Simulation summary

With r2SCAN, we obtain for AsGa3S2 (P3m1) a magnetic moment of 0.00 μB per formula unit.